DFT results

We ran HSE on V_Hg in ordered Hg0.5Cd0.5S (space group Pmn21) (remark: further charges may be stable) and found that its transition level above valence band (+4/+2) is 0.26 eV, its transition level below conduction band (+4/+2) is 0.98 eV, its transition level above valence band (+2/0) is 0.70 eV, its transition level below conduction band (+2/0) is 0.54 eV, its transition level above valence band (0/-2) is 0.83 eV and its transition level below conduction band (0/-2) is 0.41 eV. When VSbO5 (space group P4/nmm) is calculated with rVV10 (remark: doubtful: it relaxed to a cell whose proportions differ from the given one's by over 8%), the lowest optical phonon at the zone centre (negative if imaginary) is -95.12 cm⁻¹.